First-principles data

Nb2W (I4/mmm); r2SCAN; lowest optical-branch frequency at the BZ center (negative for an imaginary mode) 172.0 cm^-1; linear CTE α_avg (300 K) 6.187 ppm/K; overall Grueneisen parameter (T = 300 K) 1.690; Cp (300 K) 73.26 J/(mol K); S at 298.15 K 99.06 J/(mol K)
melt-quenched amorphous C58Si32B10 (ρ = 2.629 g/cm³); r²SCAN+rVV10 (remark: a learned potential made the glass); phonon contribution to the entropy at room temperature 1.122 k_B per atom; energy of zero-point motion 115 meV/atom
Ta2NbN3 (P63/mmc); PBEsol+DMFT; γ 4.170 mJ/(mol K²)
TiTaSb (I4/mmm); r2SCAN; energy above hull (E_hull) 5 meV/atom; cohesive energy of the solid 5.46 eV atom⁻¹; DOS at the Fermi level 0.54 per eV per atom; unenhanced Sommerfeld coefficient γ 3.81 mJ/(mol K²); ρ_calc 9.93 g cm⁻³; E_form (SOC) -0.395 eV atom⁻¹